First-principles data

hybrid DFT (HSE06) gives tetragonal molybdenum disilicide a computed E<sub>g</sub> of 0.00 eV. DFT (r2SCAN) predicts that Ca2TaWN5 [Cmc21] (at 300 K) has a lattice thermal conductivity of 4.1 W/mK, a lattice thermal conductivity without isotope scattering of 4.1 W/mK, a lattice thermal conductivity at a crystallite size of 100 nm of 3.3 W/mK, a phonon thermal diffusivity of 1.8 mm²/s, a volumetric heat capacity at constant volume of 2.32 MJ/(m³ K) and a heat-capacity-weighted anharmonic linewidth (% of frequency) of 2.6. AM05 gives LuZr<sub>2</sub>N<sub>3</sub> [I4/mmm] a volume of 12.1 Å³/atom. hybrid DFT (HSE06) gives a (10-11) slab of CaAl<sub>2</sub>As<sub>2</sub>O<sub>7</sub> [R32] (outermost layer a half-occupied layer of Ca, subsurface O, from the bulk band edges) a surface electron affinity χ of 0.79 eV.